Calculated properties

Compound; Symmetry; Case; Method; Remark; Result
Ta2Nb2CN3; No. 8; -; r²SCAN; -; "lattice constant a 12.22 Å; b lattice parameter 2.996 Å; c lattice constant 5.185 Å; density 11.61 g/cm³; average distance from each atom to its closest neighbor 2.202 Å; β (conventional cell) 115.0 deg"
BaLaAuTeSe2; No. 63; vanadium-on-La substitution, in the growth that favours it most; r²SCAN+rVV10 with HSE06 band edges; further charges may be stable; E_form (E_F at midgap) 0.88 eV
Fm-3m Al(110) on R-3 Ba2BiSbO6(11-20); -; -; r²SCAN+rVV10; -; "shortest nearest-neighbour distance across the interface 1.73 Å; interface dipole 0.615 eV"
Sr2Al6O11; No. 58; -; r²SCAN; -; "DOS effective mass m_d* of the conduction band 0.44 mₑ; effective density of states in the conduction band at 300 K 7.4e+18 cm^-3; energy separation between the two lowest conduction bands 0.26 eV; valence-band hole effective mass 13 mₑ; hole DOS mass m_dh 11 mₑ; VB effective density of states at 300 K 8.8e+20 cm^-3"